First-principles data

| compound | symmetry | theory | (S²σ)_max for electron doping (CRTA, τ = 10 fs, T = 300 K) [μW/(cm K²)] | n-type PF_max (best axis, 300 K, τ = 10 fs) [μW/(cm K²)] | Seebeck coefficient α (no doping, 300 K) [μV/K] | inertial (conductivity) effective mass at 300 K with 10²⁰ electrons/cm³ [mₑ] | n-type Seebeck coefficient S (CRTA, n = 10²⁰ cm⁻³, T = 300 K) [μV/K] | transport effective mass of holes for p = 10²⁰ cm⁻³ at 300 K [mₑ] |
|---|---|---|---|---|---|---|---|---|
| hexagonal HfSe | P-6m2, no. 187 | Boltzmann transport at a constant relaxation time (r²SCAN's bands fitted to HSE06's, with spin-orbit coupling) | 26.0 | 30.2 | 12 | 0.37 | -104 | 0.17 |